* CrSbTe [P21/c]: r2SCAN+rVV10 (remark: the magnetic order is undecided) magnetic moment 1.00 μB per atom
* Ba3ZnTiN4 [P4/nmm]: r2SCAN magnetic moment 0.00 μB per atom
* CoUSi [Pnma]: r2SCAN magnetic moment 0.47 μB per atom
* TlCsSeS2 [Cc]: r2SCAN+rVV10 magnetic moment 0.00 μB per atom
* K2P3 [Fmmm]: r2SCAN magnetic moment 0.00 μB per atom
* AgScS2 [Pbcn]: r2SCAN+rVV10 magnetic moment 0.00 μB per atom
* TaAsO4 [Cc]: r2SCAN magnetic moment 0.00 μB per atom
* CuRhMnSb [F-43m]: r2SCAN magnetic moment 1.05 μB per atom
* MoTlBr2Cl4 [C2]: r2SCAN+U+rVV10 magnetic moment 0.00 μB per atom
* MnAgCsF6 [F-43m]: r2SCAN+U magnetic moment 0.00 μB per atom
* PdFeRa2O6 [C2/m]: r2SCAN+U magnetic moment 0.00 μB per atom
* ThLa3 [Pmmm]: r2SCAN magnetic moment 0.00 μB per atom
* PoI2 [C2/m]: r2SCAN+rVV10 magnetic moment 0.00 μB per atom
* SrSi2 [P-3m1]: PBE magnetic moment 0.00 μB per atom
* TeI2 [C2/m]: r2SCAN+rVV10 magnetic moment 0.00 μB per atom
* Sm2O3 [Cmc21]: r2SCAN (remark: 4f moments left out) magnetic moment 0.00 μB per atom
* WFe5NaO11 [P63mc]: r2SCAN+U magnetic moment 0.00 μB per atom
* Ta2HSe4 [R3m]: r2SCAN (remark: the magnetic order is undecided) magnetic moment 0.11 μB per atom
* Cu2YAs2 [I4/mmm]: r2SCAN magnetic moment 0.00 μB per atom
* MoNiAgF6 [R3]: r2SCAN+U magnetic moment 0.56 μB per atom
* CsBr2F [P4/mmm]: r2SCAN magnetic moment 0.00 μB per atom
* Zr3N3ICl3 [C2/m]: r2SCAN+rVV10 magnetic moment 0.00 μB per atom
* CoPt4CuAl2 [Amm2]: PBEsol magnetic moment 0.23 μB per atom
* orthorhombic perovskite ZrSrO3 [Pnma]: r2SCAN+rVV10 magnetic moment 0.00 μB per atom